Simulation summary

A neutral indium-on-zinc antisite defect in Rh₂ZnIn₅ in No. 84 (32 atoms per supercell, pure elements as reference) was studied in PET-OMat-S (machine-learned potential), where its formation energy equals 0.11 eV.